Computed values

* trigonal TlCoSbCl6 (P312): r2SCAN+U+rVV10 opposite-spin valence band edge below the VBM 0.10 eV, absolute difference between majority- and minority-spin CBM energies 0.91 eV
* V3OF7 (C2221): r2SCAN+U opposite-spin valence band edge below the VBM 3.62 eV, absolute difference between majority- and minority-spin CBM energies 1.31 eV